Ca2LaScSe4 (calcium lanthanum scandium selenide) in P2/m | r²SCAN+rVV10 | states at the Fermi level 0.47 per eV per atom
intermetallic Ca3Au2Ga in P4/mmm | r²SCAN | states at the Fermi level 0.59 per eV per atom